{"compound": "rhombohedral Bi₆WO₁₂", "space_group": "R3̄", "system": "C substitutional on O, site 18f at 0.04 0.17 0.88", "method": "HSE06", "remark": "further charges may be stable", "E(4+/3+) - E_VBM [eV]": 1.12, "E_CBM - E(4+/3+) [eV]": 2.20, "E(3+/2+) - E_VBM [eV]": 1.26, "E_CBM - E(3+/2+) [eV]": 2.07, "E(2+/2−) - E_VBM [eV]": 1.93, "E_CBM - E(2+/2−) [eV]": 1.40}